r2SCAN+rVV10 predicts that a-Ga0.13Ge0.25Sb0.32S0.3 (remark: a learned potential made the glass) has a S_vib(300 K) of 4.44 k_B per atom and a zero-point energy (ZPE) of 31.0 meV per atom.
r2SCAN+rVV10 gives a-HfSiAlOxNy (Hf:Si:Al = 40:34:26, O:N = 50:50) (remark: a learned potential made the glass) a S_vib(300 K) of 1.88 k_B per atom and a zero-point energy (ZPE) of 87.8 meV per atom.